r2SCAN meta-GGA gives Li2RuH6 in Immm, #71 an energy spacing of the two uppermost valence bands of 0.46 eV.
r2SCAN meta-GGA gives FrLaNb2O7 in P4/mmm, #123 an energy spacing of the two uppermost valence bands of 0.00 eV.
r2SCAN meta-GGA gives BaAg2SiO4 in I222, #23 an energy spacing of the two uppermost valence bands of 1.07 eV.
r²SCAN+rVV10 predicts that C24H12I4N2 in P-1, #2 has an energy spacing of the two uppermost valence bands of 0.18 eV.
r2SCAN meta-GGA gives InMoO4F in C2/m, #12 an energy spacing of the two uppermost valence bands of 0.02 eV.
r2SCAN meta-GGA gives TlF3 in Im-3, #204 an energy spacing of the two uppermost valence bands of 0.00 eV.
r2SCAN meta-GGA gives NbO2 in P2_1/c, #14 an energy spacing of the two uppermost valence bands of 0.00 eV.
r²SCAN+rVV10 predicts that Cd(PF6)Cl in P1 has an energy spacing of the two uppermost valence bands of 0.12 eV.
r2SCAN meta-GGA predicts that Li2BaSiS4 in I-42m has an energy spacing of the two uppermost valence bands of 0.31 eV.
r²SCAN+rVV10 gives Fr2AsBr5 in I4mm, #107 an energy spacing of the two uppermost valence bands of 0.63 eV.
r2SCAN meta-GGA gives TlAgSeO4 in I-4, #82 an energy spacing of the two uppermost valence bands of 0.31 eV.
r²SCAN+rVV10 predicts that RbAcSiS4 in P2_1/m, #11 has an energy spacing of the two uppermost valence bands of 0.17 eV.
r2SCAN meta-GGA predicts that CsPrCr2O8 in P-3m1, #164 has an energy spacing of the two uppermost valence bands of 0.02 eV.
r2SCAN meta-GGA predicts that NaBi3O4Br2 in Amm2, #38 has an energy spacing of the two uppermost valence bands of 0.30 eV.
r²SCAN+rVV10 gives SrLaAuSeS2 in Cmcm, #63 an energy spacing of the two uppermost valence bands of 0.00 eV.
r2SCAN meta-GGA predicts that Ti2SnO6 in P-31m, #162 has an energy spacing of the two uppermost valence bands of 0.35 eV.
r2SCAN meta-GGA gives Sc2O2Se in Fddd, #70 an energy spacing of the two uppermost valence bands of 0.21 eV.
r2SCAN meta-GGA gives LaSc(AsO4)2 in P-3m1 an energy spacing of the two uppermost valence bands of 0.04 eV.
r²SCAN+rVV10 gives C10H7N3O in P-1, #2 an energy spacing of the two uppermost valence bands of 0.08 eV.
r2SCAN meta-GGA gives Dy2OS2 in Pnma, #62 an energy spacing of the two uppermost valence bands of 0.06 eV.
r2SCAN meta-GGA gives LaAcO2Se in I4mm, #107 an energy spacing of the two uppermost valence bands of 0.00 eV.
r²SCAN+rVV10 predicts that Li2HgGeSe4 in I-42m, #121 has an energy spacing of the two uppermost valence bands of 0.00 eV.
r2SCAN meta-GGA predicts that Ag2ZrF6 in P2_1/c, #14 has an energy spacing of the two uppermost valence bands of 0.00 eV.
r²SCAN+rVV10 predicts that SrCaTeSe in R3m has an energy spacing of the two uppermost valence bands of 0.00 eV.
r²SCAN+rVV10 gives CsAg2NbCl8 in P-1 an energy spacing of the two uppermost valence bands of 0.76 eV.
r²SCAN+rVV10 predicts that Si3CCl8 in P-1, #2 has an energy spacing of the two uppermost valence bands of 0.00 eV.
r2SCAN meta-GGA gives ScMgIrSn in F-43m, #216 an energy spacing of the two uppermost valence bands of 0.40 eV.
r2SCAN meta-GGA gives Sr4Al6PoO12 in I-43m, #217 an energy spacing of the two uppermost valence bands of 0.00 eV.
r2SCAN meta-GGA predicts that KScO2 in P63/mmc has an energy spacing of the two uppermost valence bands of 0.00 eV.
r2SCAN meta-GGA predicts that SrAg2O4 in I4_1/a, #88 has an energy spacing of the two uppermost valence bands of 0.00 eV.
r²SCAN+rVV10 predicts that Sr2OIBr in C2/m, #12 has an energy spacing of the two uppermost valence bands of 0.00 eV.
r2SCAN meta-GGA predicts that NbON in P21/m has an energy spacing of the two uppermost valence bands of 0.19 eV.